Computed values

formula & space group & method & remark & result \\
\hline
CaVNiSb2 & F222 & r2SCAN & another spin order may be lower & total spin moment per formula unit 1.77 μB \\
KHo2Al7C7 & P-6m2 & r2SCAN & 4f moments left out & net moment per formula unit 0.00 μB \\